Simulation summary

CsAcSeTe (R3m)
functional: GGA-PBEsol
softest optical mode frequency at q = 0 (negative if unstable): 48.18 1/cm
direction-averaged optical dielectric constant: 5.547
polarization-averaged long-wavelength refractive index: 2.355
linear birefringence (e-ray index minus o-ray index): -0.255

ZnCd4Te5 (Imm2, #44)
functional: GGA-PBEsol
softest optical mode frequency at q = 0 (negative if unstable): 30.03 1/cm

rhombohedral TiBaO3 (R3m, #160)
functional: GGA-PBEsol
softest optical mode frequency at q = 0 (negative if unstable): 164.0 1/cm
direction-averaged optical dielectric constant: 6.008
polarization-averaged long-wavelength refractive index: 2.451
expt.: TiBaO3 (P4mm): electronic permittivity = 5.76 (approximate, square of visible refractive index 2.4), refractive index = 2.365 (at 546 nm)

Au2Ti (I4/mmm, #139)
functional: r2SCAN meta-GGA
softest optical mode frequency at q = 0 (negative if unstable): 116.0 1/cm

L12 AgPt3, +0.8% uniaxial strain along [001]
functional: EAM (force field)
softest optical mode frequency at q = 0 (negative if unstable): 99.75 1/cm

ZrTe (P4/nmm, #129), +1.2% biaxial strain in the (001) plane
functional: optB88-vdW
softest optical mode frequency at q = 0 (negative if unstable): 52.65 1/cm

SrBeSbH (P3m1), +3% uniaxial strain along [0001], other dimensions held
functional: GGA-PBEsol
softest optical mode frequency at q = 0 (negative if unstable): 117.1 1/cm

VCu2NaSe4 (P-42m, #111)
functional: PET-MAD-S 1.6 (machine-learned potential)
softest optical mode frequency at q = 0 (negative if unstable): 58.48 1/cm

Zn3InAlTe6 (R3)
functional: PET-OMat-S (machine-learned potential)
softest optical mode frequency at q = 0 (negative if unstable): 37.69 1/cm

ZnCs2F5 (P4/mmm, #123), +2% biaxial strain in the (001) plane
functional: GGA-PBEsol
softest optical mode frequency at q = 0 (negative if unstable): 48.91 1/cm

MnP (Cmcm, #63)
functional: HSE06 hybrid DFT
softest optical mode frequency at q = 0 (negative if unstable): -220.5 1/cm

Be4SeTe3 (P-4m2, #115), at 4 GPa
functional: PET-OMAD-S (machine-learned potential)
softest optical mode frequency at q = 0 (negative if unstable): 75.93 1/cm
directionally averaged lattice thermal conductivity κL at room temperature: 58.72 W m-1 K-1
lattice contribution to the thermal conductivity normal to the c axis at room temperature: 63.60 W m-1 K-1
phonon thermal conductivity along the c-axis at room temperature: 48.94 W m-1 K-1
average κL at room temperature (isotopically pure): 83.08 W m-1 K-1

HgHfF6 (R-3)
functional: PET-MAD-S 1.6 (machine-learned potential)
remark: doubtful: it relaxed to a cell whose proportions differ from the given one's by over 8%
softest optical mode frequency at q = 0 (negative if unstable): 70.80 1/cm

MgBaB2O5 (C2, #5), -0.5% biaxial strain in the (100) plane
functional: SevenNet-0+D3(BJ) (machine-learned potential)
softest optical mode frequency at q = 0 (negative if unstable): 109.5 1/cm

CaSrO2 (I41/amd, #141), -3% uniaxial strain along [110]
functional: GGA-PBEsol
softest optical mode frequency at q = 0 (negative if unstable): 134.1 1/cm
direction-averaged optical dielectric constant: 3.882
polarization-averaged long-wavelength refractive index: 1.970

ZrSnCl6 (R-3, #148), +0.8% uniaxial strain along [0001]
functional: HSE06 hybrid DFT
softest optical mode frequency at q = 0 (negative if unstable): 19.05 1/cm